Calculated properties

Y2SrO [R-3m, rhombohedral] | r²SCAN | cell volume (hexagonal axes) 315.0 Å³ | number of formula units Z 3
TaBaNO2 [P4mm, tetragonal] | SCAN | cell volume (Z = 1) 71.42 Å³
Cd12Ge17B8O58 [P-4, tetragonal] | vdW-DF2 | cell volume 1150 Å³ | number of formula units Z 1
In5As3S3 [Pmm2, orthorhombic] | r²SCAN | cell volume 314.9 Å³ | number of formula units Z 1 | volume per atom 28.62 Å³
Sn2PbSr3O9 [P-3m1, trigonal] | CHGNet 0.3.0 (machine-learned potential) | cell volume 218.2 Å³ | number of atoms in the cell 15 | volume per atom 14.55 Å³
divanadium pentoxide (V2O5) [R3, rhombohedral] | r2SCAN+U | cell volume (hexagonal axes, 42 atoms) 1039 Å³ | volume per atom 24.73 Å³
HgMg2As2 [P3m1, trigonal] | GGA-PBEsol | cell volume 107.4 Å³ | number of atoms in the cell 5
ditantalum pentoxide (Ta2O5) [Cmmm, orthorhombic] | r²SCAN | cell volume (14 atoms) 193.0 Å³
Mn4DySrO7 [C2, monoclinic] | PBE+U | cell volume 371.8 Å³ | number of formula units Z 2
PbMg6O8 [Fm-3m, cubic] | r²SCAN | cell volume 639.4 Å³ | number of atoms in the cell 60
In5IrLa [P4/mmm, tetragonal] | GGA-PBEsol | cell volume 165.0 Å³ | number of atoms in the cell 7
C5Si7 [P3m1] | GFN1-xTB (tight binding) | cell volume (Z = 1) 154.4 Å³ | volume per atom 12.86 Å³